Computed values

Gd₃SbO₇ (space group Cmcm) by DFT-r2SCAN → lowest optical phonon frequency 38 cm^-1